Computed values

1. monoclinic Ga1 In2 P3 (#4), neutral P$_{\mathrm{i}}$, 24-atom cell: r2SCAN maximum change in position of a host atom 0.748 Å